{"compound": "In", "space_group": "I4/mmm", "system": "+1.5% biaxial strain in the (110) plane", "method": "r2SCAN", "remark": "doubtful", "ρ(300 K) [μΩ cm]": 9.7, "expt.": "unstrained In (body-centered tetragonal, I4/mmm): resistivity = 8 μΩ cm (273 K)"}
{"compound": "CsCaPd4As4", "space_group": "P4/mmm", "method": "PBE", "formation energy from the elements [eV atom⁻¹]": -0.57}
{"compound": "LiGaO2", "space_group": "P4/mmm", "method": "PBE", "ρ_calc [g/cm3]": 5.21, "ΔE vs. competing phases [meV/atom]": 233, "cohesive energy Ec [eV atom⁻¹]": 4.40, "expt.": "LiGaO2 (orthorhombic, class 2mm, Pna21): density = 4.19 g/cm³"}
{"compound": "full-Heusler Fe2TiGe", "method": "r2SCAN", "calculated band gap Eg [eV]": 0.51}